DFT results

r2SCAN meta-GGA run on Cd3Hg2Se2Te3 (R3m) finished: unit-cell volume (hexagonal axes) = 983.5 Å³, number of atoms in the cell = 30, volume per atom = 32.78 Å³